Compound & Symmetry & System & Theory & Remark & Result \\
\hline
yttrium copper oxide Y$_{3}$CuO$_{6}$ & P$\bar{1}$ & - & r2SCAN & - & constant-volume heat capacity at 50 K 26 J/(mol K); constant-volume heat capacity at 100 K 77 J/(mol K); constant-volume heat capacity at 200 K 157 J/(mol K); constant-volume heat capacity at 298 K 196 J/(mol K); constant-volume heat capacity at 600 K 234 J/(mol K); constant-volume heat capacity at 1000 K 244 J/(mol K) \\
Zr-Zn-Sn compound ZrZn$_{2}$Sn & P4/mmm & - & r2SCAN & - & energy above the ground-state hull 0.0 meV/atom; cohesive energy 3.32 eV per atom; DOS at the Fermi level 0.26 per eV per atom; Sommerfeld parameter γ from the bare DOS at E$_{F}$ 2.44 mJ/(mol K²); theoretical density 7.80 g/cm³; energy of formation including the spin-orbit interaction -0.349 eV per atom \\
Rh-Bi compound Rh$_{7}$Bi & Fm$\bar{3}$m & - & r2SCAN & - & energy above the ground-state hull 91 meV/atom; cohesive energy 5.00 eV per atom; DOS at the Fermi level 1.06 per eV per atom; Sommerfeld parameter γ from the bare DOS at E$_{F}$ 20.08 mJ/(mol K²); theoretical density 13.01 g/cm³; energy of formation including the spin-orbit interaction 0.075 eV per atom \\
(Al$_{2}$O$_{3}$)$_{0.613}$(SiO$_{2}$)$_{0.194}$(ZrO$_{2}$)$_{0.194}$ glass & - & - & r²SCAN+rVV10 & a learned potential made the glass & lattice vibrational entropy at room temperature 1.66 k_B per atom; zero-point energy 90.1 meV/atom \\
copper beryllium selenide CuBeSe$_{2}$ & I$\bar{4}$2d & uniaxial strain ∥ [110]: +1%, transverse dimensions constant & PBEsol+DMFT & - & electronic specific-heat coefficient γ 7.592 mJ/(mol K²) \\
SrAg3Ge & P4/nmm & - & r2SCAN & - & energy above the ground-state hull 52 meV/atom; cohesive energy 3.12 eV per atom; DOS at the Fermi level 0.41 per eV per atom; Sommerfeld parameter γ from the bare DOS at E$_{F}$ 4.75 mJ/(mol K²); theoretical density 7.21 g/cm³ \\
barium palladium copper phosphide BaPdCu$_{5}$P$_{2}$ & P4/mmm & - & r2SCAN & - & energy above the ground-state hull 37 meV/atom; cohesive energy 4.00 eV per atom; DOS at the Fermi level 0.36 per eV per atom; Sommerfeld parameter γ from the bare DOS at E$_{F}$ 7.74 mJ/(mol K²); theoretical density 6.94 g/cm³ \\
MgPd2As & Cmcm & - & r2SCAN & - & energy above the ground-state hull 51 meV/atom; cohesive energy 3.74 eV per atom; DOS at the Fermi level 0.31 per eV per atom; Sommerfeld parameter γ from the bare DOS at E$_{F}$ 2.96 mJ/(mol K²); theoretical density 7.90 g/cm³ \\